First-principles data

| Compound | Space group | System | Method | Coherence fraction κC/κL at 300 K (HSE06 phonon BTE, one element's mass changed) [%] | Four-phonon scattering fraction for heat-carrying phonons at 300 K (BTE, HSE06, one element's mass changed) [%] | κL-weighted median phonon MFP at 300 K (HSE06 BTE, one element's atomic mass modified) [nm] | a-axis lattice thermal conductivity at 300 K (BTE, HSE06, atomic mass of one element modified) [W/m·K] | Lattice thermal conductivity along the b axis at 300 K from the Boltzmann transport equation in HSE06 with the atomic mass of one element changed [W/m·K] | HSE06 phonon thermal conductivity in the c direction at 300 K from the Boltzmann transport equation with the mass of one atomic species changed [W/m·K] |
|---|---|---|---|---|---|---|---|---|---|
| HgBeSe2 | I-42d | temperature: 300, mass of: Hg, mass: 65.4 | Boltzmann equation in the hybrid HSE06, with Hg's mass set to 65.4 | 3.86 | 17.8 | 103.8 | 4.20 | 4.20 | 3.68 |